Simulation summary

r2SCAN meta-GGA predicts that Ni5Mn3 in I4/mmm has a unit cell volume (16 atoms) of 189.3 Å³.